formula, symmetry, theory, result
TaTl3S4, "I-43m, #217", MS2, volume of the unit cell (Z = 2) 454.4 Å³; volume per atom 28.40 Å³
Pd2Pt3Hg2Bi4, R-3m, r2SCAN meta-GGA, cell volume (hexagonal axes) 748.4 Å³; number of atoms in the cell 33
SrMgAl2, R3m, SevenNet-l3i5 (machine-learned potential), unit cell volume (hexagonal axes) 323.1 Å³; number of formula units Z 3
FeSi-type cobalt monogermanide, -, DFT-LDA, cell volume V 93.85 Å³; number of atoms in the cell 8
AgAuMn, "I4mm, #107", SevenNet-l3i5 (machine-learned potential), unit cell volume (6 atoms) 103.8 Å³; volume per atom 17.29 Å³
Al8PdSc2, "P4/mmm, #123", DFT-LDA, volume of the unit cell 181.4 Å³; number of atoms in the cell 11
Y3Si3F2, Cmcm, r²SCAN+rVV10, unit-cell volume (Z = 4) 567.4 Å³
Mo3Hf2Ge4, "P2_1/c, #14", DFT (PBEsol), unit cell volume (Z = 2) 290.2 Å³